First-principles data

LuGa3 [Pm-3m]; r2SCAN; net magnetization 0.00 Bohr magnetons per atom
CuCoF3 [R-3c]; r2SCAN+U; net magnetization 0.00 Bohr magnetons per atom
Zr6Ta5C10O2 [P-3m1]; r2SCAN; net magnetization 0.00 Bohr magnetons per atom
MnTiS4 [C2/m]; r2SCAN+rVV10; net magnetization 0.00 Bohr magnetons per atom
LaNbO3(O2) [P21/c]; r2SCAN+rVV10; net magnetization 0.00 Bohr magnetons per atom
YScFe4 [F-43m]; r2SCAN; net magnetization 1.19 Bohr magnetons per atom
SrNiIrO6 [P-31c]; r2SCAN+U; net magnetization 0.00 Bohr magnetons per atom
Hf4VRu [P4/mmm]; optPBE-vdW (remark: not the ground state); net magnetization 0.44 Bohr magnetons per atom
Y6Ru2Bi [Immm]; r2SCAN; net magnetization 0.05 Bohr magnetons per atom
Cr2SiO4 [Fddd]; r2SCAN+U; net magnetization 0.00 Bohr magnetons per atom
Nb2MnFeIr2Al2 [P-4m2], +0.75% biaxial strain in the (001) plane; LDA; net magnetization 0.10 Bohr magnetons per atom
YZr3Co8 [R3m]; r2SCAN; net magnetization 0.63 Bohr magnetons per atom